Computed values

Q: What does r²SCAN give for K₂Li₃LuO₄ (space group P1̄, triclinic)?
A: The net magnetization is 0.00 μ_B/atom.

Q: What does r²SCAN give for LiV2Os (space group F-43m)?
A: The net magnetization is 0.40 μ_B/atom.

Q: What does r²SCAN give for BaCa(CO₃)₂ (space group R3̄, rhombohedral)?
A: The net magnetization is 0.00 μ_B/atom.

Task: estimate the r²SCAN result for NiF₄ (space group C2/m, monoclinic).
Answer: net magnetization 0.40 μ_B/atom

Q: What does r2SCAN+rVV10 give for phosphammite ((NH₄)₂HPO₄)?
A: The net magnetization is 0.00 μ_B/atom.

Q: What does r²SCAN give for KNi₂GeP (space group Cm, monoclinic)?
A: The net magnetization is 0.00 μ_B/atom.

Q: What does r²SCAN give for PbCdF₄ (space group P4/mmm, tetragonal)?
A: The net magnetization is 0.00 μ_B/atom.

Q: What does GGA-PBE give for Pt₂TaAl (space group P6₃/mmc, hexagonal)?
A: The net magnetization is 0.00 μ_B/atom.

Task: estimate the r2SCAN+rVV10 result for Rb₂CdO₂ (space group Pbcn, orthorhombic).
Answer: net magnetization 0.00 μ_B/atom

Task: estimate the GGA-PBE result for NaClO₄ (space group P3₁21, trigonal).
Answer: net magnetization 0.00 μ_B/atom

Task: estimate the r²SCAN result for CsCrMo2O8 (space group P-3m1).
Answer: net magnetization 0.00 μ_B/atom

Task: estimate the r²SCAN result for LiCaPaF₈ (space group I4̄, tetragonal).
Answer: net magnetization 0.00 μ_B/atom